DFT results

r²SCAN with HSE06's shift run on amorphous Ge23S77 (remark: a learned potential made the glass) finished: refractive index at 1550 nm = 2.051
r²SCAN with HSE06's shift run on melt-quenched amorphous As50S50 (remark: a learned potential made the glass) finished: refractive index at 1550 nm = 2.603
r²SCAN with HSE06's shift run on melt-quenched amorphous Si22Te78 (remark: a learned potential made the glass) finished: refractive index at 1550 nm = 3.463
r²SCAN with HSE06's shift run on amorphous Sb20Ge15Se65 (remark: a learned potential made the glass) finished: refractive index at 1550 nm = 2.845